We ran rev-vdW-DF2 on WMoSe2Te2 (#156) and found that its conventional cell volume is 274.5 Å³ and its number of formula units Z is 2.
We ran r²SCAN on Cd6SSe4Te (P3m1) and found that its volume of the unit cell is 281.4 Å³ and its number of formula units Z is 1.
When Ca3NiTi8F40 (#1) is calculated with GGA-PBEsol, the cell volume is 801.8 Å³ and the number of formula units Z is 1.
When MgYCu2 (P63/mmc) is calculated with GGA-PBEsol, the unit cell volume is 144.7 Å³ and the number of atoms in the cell is 8.
We ran OFR2 on Ir5Ni (#123) and found that its cell volume is 81.25 Å³, its number of atoms in the cell is 6 and its volume per atom is 13.54 Å³.
We ran r²SCAN on KSnH3 (P21/m) and found that its volume of the unit cell is 191.4 Å³ and its number of atoms in the cell is 10.
When GeB2O3F2 (Cm) is calculated with rev-vdW-DF2, the unit cell volume is 157.3 Å³ and the number of formula units Z is 2.
We ran PET-MAD-S 1.6 (machine-learned potential) on Ir2PdCuB2 (#9) and found that its unit cell volume is 288.9 Å³, its number of atoms in the cell is 24 and its volume per atom is 12.04 Å³.
When KPbIF2 (#107) is calculated with HSE06+D3, the unit cell volume is 237.4 Å³ and the number of formula units Z is 2.
When Mo11Cr (Cmmm) is calculated with GGA-PBEsol, the unit cell volume (Z = 2) is 360.9 Å³ and the volume per atom is 15.04 Å³.
We ran HSE on CsRbLi4As2 (#25) and found that its unit cell volume is 208.3 Å³ and its number of atoms in the cell is 8.
When CaPtO3 (Cmcm) is calculated with vdW-DF2, the unit cell volume is 249.2 Å³ and the number of formula units Z is 4.
We ran RPBE on SrCd2Sb2 (P-3m1) and found that its unit cell volume (5 atoms) is 163.9 Å³ and its volume per atom is 32.79 Å³.
We ran GGA-PBEsol on SrRhAg2F8 (#119) and found that its conventional cell volume is 322.9 Å³ and its number of formula units Z is 2.
When Pd5Al (P4/mmm) is calculated with GGA-PBEsol, the unit cell volume is 86.02 Å³ and the number of atoms in the cell is 6.
When Ba3Au2Al4 (#12) is calculated with r²SCAN, the unit-cell volume is 518.6 Å³, the number of atoms in the cell is 18 and the volume per atom is 28.81 Å³.
We ran r²SCAN on Cd7Pb (#123) and found that its unit cell volume (8 atoms) is 185.5 Å³ and its volume per atom is 23.19 Å³.
We ran r²SCAN on Cu3FeS4 (#121) and found that its conventional cell volume is 281.9 Å³ and its number of atoms in the cell is 16.
When SnGe3 (R-3) is calculated with PET-OMat-S (machine-learned potential), the volume of the unit cell (hexagonal axes) is 586.9 Å³, the number of atoms in the cell is 24 and the volume per atom is 24.45 Å³.
When Ta5MoSi8 (#38) is calculated with r²SCAN, the unit cell volume is 416.8 Å³ and the number of formula units Z is 2.
We ran rev-vdW-DF2 on HfPt2S2Se4 (P3m1) and found that its unit-cell volume (Z = 1) is 194.6 Å³.
We ran r²SCAN+D3(BJ)-ATM on C2H5N11O2 (P-1) and found that its volume of the conventional unit cell (Z = 2) is 410.8 Å³.
When Ti2TcSi2 (P4/mbm) is calculated with r²SCAN, the conventional cell volume (10 atoms) is 144.3 Å³.
When Ti6PdGaN2 (#225) is calculated with r²SCAN, the unit cell volume (Z = 4) is 548.0 Å³.